DFT results

Compound & Space group & System & Functional & Work function [eV] \\
\hline
Zr2Ti2GeSi & P4mm & (001) surface, ending in Zr over Si & r2SCAN & 3.32 \\
CaPdPtGe2 & P4/nmm & (001) surface, ending in Ca over Pt & r2SCAN & 2.23 \\